HfCuRbTe3 (space group P21/m) by Boltzmann equation in r2SCAN -> share of the lattice thermal conductivity that is tunnelling between modes at 300 K by the Boltzmann equation in r2SCAN 25.21 %, ratio of the best direction's lattice thermal conductivity to the worst's at 300 K by the Boltzmann equation in r2SCAN 2.76, lattice thermal conductivity in its worst direction at 300 K by the Boltzmann equation in r2SCAN 0.27 W/(m K), mean width of the phonons, as a share of their frequency, at 300 K by the Boltzmann equation in r2SCAN 6.29 %, mean lattice thermal conductivity at 300 K by the Boltzmann equation in r2SCAN 0.49 W/(m K), mean lattice thermal conductivity in r2SCAN at 300 K in grains of 20 nm 0.382 W/(m K)